## orthorhombic Y4O4Se3 [Amm2]
r²SCAN shifted to the HSE06 gap results
calculated onset above band gap: 0.29 eV
onset of direct absorption at 10 per μm: 2.39 eV
direct absorption at 589 nm: 0.00 per μm
efficiency of an ideal solar cell 0.5 μm thick by direct absorption: 14.2 %

## Ba4PaRu3O12 [Cm]
r²SCAN shifted to the HSE06 gap results
calculated onset above band gap: 0.05 eV
onset of direct absorption at 10 per μm: 1.78 eV
direct absorption at 589 nm: 22 per μm
efficiency of an ideal solar cell 0.5 μm thick by direct absorption: 28.0 %

## rhombohedral lead sesquioxide [R-3c]
r²SCAN shifted to the HSE06 gap results
calculated onset above band gap: 0.64 eV
onset of direct absorption at 10 per μm: 2.07 eV
direct absorption at 589 nm: 14 per μm
efficiency of an ideal solar cell 0.5 μm thick by direct absorption: 14.1 %

## orthorhombic Ni3K2Se4 [Fddd]
r²SCAN shifted to the HSE06 gap results
calculated onset above band gap: 0.44 eV
onset of direct absorption at 10 per μm: 2.49 eV
direct absorption at 589 nm: 0.97 per μm
efficiency of an ideal solar cell 0.5 μm thick by direct absorption: 16.7 %

## BaEr2Se4 [Pnma]
r²SCAN+rVV10 shifted to the HSE06 gap results
remark: 4f levels left out
calculated onset above band gap: 0.84 eV
onset of direct absorption at 10 per μm: 3.57 eV
direct absorption at 589 nm: 0.00 per μm
efficiency of an ideal solar cell 0.5 μm thick by direct absorption: 5.7 %

## wurtzite-derived Mg2SbN3 [Cmc2_1]
r²SCAN shifted to the HSE06 gap results
calculated onset above band gap: 0.05 eV
onset of direct absorption at 10 per μm: 3.52 eV
direct absorption at 589 nm: 0.00 per μm
efficiency of an ideal solar cell 0.5 μm thick by direct absorption: 7.6 %

## LiIn2S3Br [R-3m]
r²SCAN shifted to the HSE06 gap results
calculated onset above band gap: 0.76 eV
onset of direct absorption at 10 per μm: 4.01 eV
direct absorption at 589 nm: 0.00 per μm
efficiency of an ideal solar cell 0.5 μm thick by direct absorption: 1.5 %

## monoclinic GeV3O9 [Cc]
r²SCAN+U shifted to the HSE06 gap results
calculated onset above band gap: 0.11 eV
onset of direct absorption at 10 per μm: 2.15 eV
direct absorption at 589 nm: 6.5 per μm
efficiency of an ideal solar cell 0.5 μm thick by direct absorption: 21.5 %

## orthorhombic CrCuSrS3 [Cmcm]
r²SCAN shifted to the HSE06 gap results
calculated onset above band gap: 0.41 eV
onset of direct absorption at 10 per μm: 1.54 eV
direct absorption at 589 nm: 13 per μm
efficiency of an ideal solar cell 0.5 μm thick by direct absorption: 19.3 %

## rhombohedral Sc7FeBr12 [R-3]
r²SCAN+rVV10 shifted to the HSE06 gap results
calculated onset above band gap: 0.11 eV
direct absorption at 589 nm: 8.4 per μm
efficiency of an ideal solar cell 0.5 μm thick by direct absorption: 9.7 %

## rhombohedral NpLi3S3 [R-3]
r²SCAN shifted to the HSE06 gap results
calculated onset above band gap: 0.07 eV
onset of direct absorption at 10 per μm: 2.67 eV
direct absorption at 589 nm: 0.00 per μm
efficiency of an ideal solar cell 0.5 μm thick by direct absorption: 9.9 %

## rhombohedral Mg4GeSi [R-3m]
r²SCAN shifted to the HSE06 gap results
calculated onset above band gap: 1.68 eV
onset of direct absorption at 10 per μm: 2.56 eV
direct absorption at 589 nm: 0.84 per μm
efficiency of an ideal solar cell 0.5 μm thick by direct absorption: 3.5 %

## tetragonal TlLiPo [P4/nmm]
r²SCAN shifted to the HSE06 gap+SOC results
calculated onset above band gap: 0.40 eV
onset of direct absorption at 10 per μm: 1.38 eV
direct absorption at 589 nm: 49 per μm
efficiency of an ideal solar cell 0.5 μm thick by direct absorption: 17.8 %

## trigonal IrNiSrO6 [P312]
r²SCAN+U shifted to the HSE06 gap results
calculated onset above band gap: 0.06 eV
onset of direct absorption at 10 per μm: 2.31 eV
direct absorption at 589 nm: 8.6 per μm
efficiency of an ideal solar cell 0.5 μm thick by direct absorption: 23.9 %

## orthorhombic Li2CsAs [Pmmn]
r²SCAN+rVV10 shifted to the HSE06 gap results
calculated onset above band gap: 0.59 eV
onset of direct absorption at 10 per μm: 2.52 eV
direct absorption at 589 nm: 1.8 per μm
efficiency of an ideal solar cell 0.5 μm thick by direct absorption: 18.2 %

## HfNI [Pmmn]
r²SCAN+rVV10 shifted to the HSE06 gap results
calculated onset above band gap: 0.22 eV
onset of direct absorption at 10 per μm: 4.24 eV
direct absorption at 589 nm: 0.00 per μm
efficiency of an ideal solar cell 0.5 μm thick by direct absorption: 7.4 %